{"compound": "rhombohedral Y-Ni-Ru compound Y4NiRu2", "space_group": "R-3m", "method": "r²SCAN", "field gradient Vzz (Ni) [×10²¹ V/m²]": 0.11, "field gradient's asymmetry (Ni)": 0.00, "quadrupole coupling size (Ni) [MHz]": 0.447, "highest NQR line (Ni) [MHz]": 0.223, "field gradient Vzz (Ru) [×10²¹ V/m²]": -0.81, "field gradient's asymmetry (Ru)": 0.00}
{"compound": "Sr3Au4Sn7", "space_group": "C2/m", "method": "r²SCAN", "mean Bader charge (Sr) [e]": 1.41, "mean Bader charge (Au) [e]": -1.12, "mean Bader charge (Sn) [e]": 0.04}
{"compound": "I4/mcm W5Si3(100) on Pmc21 AlGaN2(010) [wurtzite (10-10)]", "method": "r2SCAN+rVV10 with HSE06 band edges", "remark": "this method failed a lab check: a barrier's change between two metals on one substrate", "electron barrier [eV]": 1.69, "hole barrier [eV]": 2.70}
{"compound": "Heusler Pd2YSb", "method": "r²SCAN", "states at Fermi level with spin-orbit coupling [per eV per atom]": 0.30}
{"compound": "orthorhombic Mg-Rh-Ga compound MgRh6Ga5", "space_group": "Immm", "method": "r²SCAN", "nearest neighbours (Rh–Ga) [Å]": 2.57, "nearest neighbours (Mg–Rh) [Å]": 2.64}
{"compound": "Mg14CdZnO16", "space_group": "Pmmm", "system": "(001) surface, ending in Mg4O4 over Mg4O4 and Mg4O4, from the bulk band edges", "method": "r²SCAN", "surface electron affinity [eV]": 0.87}
{"compound": "AlMo2N5", "space_group": "P2/c", "method": "r²SCAN", "volume [Å³ per atom]": 17.0}
{"compound": "monoclinic V2O5 (vanadia)", "space_group": "C2/m", "system": "300 K", "method": "r2SCAN+rVV10", "median free path (heat carriers) [nm]": 22, "median speed (heat carriers) [km/s]": 3.3, "median lifetime (heat carriers) [ps]": 6.2}
{"compound": "NbMoRu", "space_group": "P4/nmm", "method": "r²SCAN", "interband ε2 (0.5 eV)": 69, "interband ε2 (0.75 eV)": 55, "interband ε2 (1 eV)": 58, "interband ε2 (1.25 eV)": 43, "interband ε2 (1.5 eV)": 53, "interband ε2 (2 eV)": 46}
{"compound": "triclinic Rb2U3O14Te2", "space_group": "P-1", "method": "r²SCAN", "bulk modulus [GPa]": 29}
{"compound": "orthorhombic TiO(SO4) (titanium(IV) oxysulfate)", "space_group": "Pnma", "system": "n-type conduction", "method": "r2SCAN+SOC", "highest power factor over relaxation time (300 K) [×10¹⁰ W/(m K² s)]": 27, "highest power factor over relaxation time (600 K) [×10¹⁰ W/(m K² s)]": 36, "highest power factor over relaxation time (900 K) [×10¹⁰ W/(m K² s)]": 41}
{"compound": "hexagonal thulium copper silicide TmCuSi", "space_group": "P63/mmc", "method": "r²SCAN", "resistivity times mean free path along worst axis [×10⁻¹⁶ Ω m²]": 59.8}
{"compound": "cubic lanthanum copper antimonide La3Cu3Sb4", "space_group": "I-43d", "system": "v_Cu defect, in the growth environment that most promotes this defect", "method": "r2SCAN with HSE06 band edges", "formation energy with Fermi level in mid gap [eV]": 0.18}
{"compound": "CaTiSi2O7", "space_group": "C2", "method": "r²SCAN", "remark": "signs depend on the cell's orientation", "piezoelectric stress coefficient (e14) [C/m²]": 2.03, "piezoelectric stress coefficient (e16) [C/m²]": 0.84, "piezoelectric stress coefficient (e21) [C/m²]": -0.22, "piezoelectric stress coefficient (e22) [C/m²]": -0.28, "piezoelectric stress coefficient (e23) [C/m²]": -0.65, "piezoelectric stress coefficient (e25) [C/m²]": 0.01}
{"compound": "4H-SiC", "space_group": "P63mc", "system": "P on Si's site next to a vacancy of Si", "method": "HSE06", "remark": "P_Si–v_Si(+1) can rearrange into a lower defect; P_Si–v_Si can rearrange into a lower defect; v_Si can rearrange into a lower defect", "binding energy (positive if they attract) (Fermi level at the valence band's top) [eV]": 0.11}
{"compound": "2H-molybdenum(IV) sulfide", "system": "Ba_Mo defect", "method": "HSE06", "remark": "further charges may be stable", "emission width at 300 K (electron capture at charge 0) [eV]": 0.19}
{"compound": "BaSi2O5", "space_group": "Pnma", "expt.": "density 3.73 g/cm³ (given as specific gravity)", "method": "r²SCAN", "energy above hull [meV/atom]": 0.0, "cohesive energy [eV/atom]": 6.37, "density [g/cm³]": 3.76}
{"compound": "cubic zirconium ruthenium germanide Zr4Ru7Ge6", "space_group": "Im-3m", "method": "r²SCAN", "plasma frequency [eV]": 0.75, "rms Fermi velocity [×10⁵ m/s]": 1.25, "resistivity times mean free path [×10⁻¹⁶ Ω m²]": 119}
{"compound": "orthorhombic SrBi2Ta2O9 (strontium bismuth tantalum oxide)", "space_group": "Cmc21", "system": "holes in the valence band", "method": "HSE06+SOC", "Seebeck coefficient at 600 K (doping 1e+18 per cm³) [μV/K]": 808, "Seebeck coefficient at 600 K (doping 1e+19 per cm³) [μV/K]": 610, "Seebeck coefficient at 600 K (doping 1e+20 per cm³) [μV/K]": 412, "Seebeck coefficient at 600 K (doping 1e+21 per cm³) [μV/K]": 217}
{"compound": "monoclinic ordered Cs0.5Rb1.5AgSb", "space_group": "Pm", "method": "r2SCAN+rVV10", "distance to the next valence band [eV]": 0.08}
{"compound": "tetragonal praseodymium promethium vanadium oxide PrPmV2O8", "space_group": "I-4m2", "method": "r²SCAN", "remark": "4f levels left out", "energy above hull [meV/atom]": 2, "density [g/cm³]": 4.90}
{"compound": "trigonal Mn2SCl2", "space_group": "P-3m1", "method": "r2SCAN+rVV10", "energy above hull [meV/atom]": 10, "cohesive energy [eV/atom]": 3.96, "density [g/cm³]": 3.48}
{"compound": "triclinic silver manganese oxide AgMnO3", "space_group": "P-1", "method": "r2SCAN+U", "bulk over shear modulus": 2.74, "longitudinal sound speed [km/s]": 5.92, "transverse sound speed [km/s]": 2.93, "mean sound speed [km/s]": 3.29, "Debye temperature [K]": 438, "minimum lattice thermal conductivity [W/(m K)]": 1.3}
{"compound": "orthorhombic La-Ni-Zn-Ga compound La2Ni2ZnGa3", "space_group": "Cmmm", "method": "r²SCAN", "colour CIELAB (L*)": 76, "colour CIELAB (a*)": 1, "colour CIELAB (b*)": 2, "colour CIELAB (C*)": 2}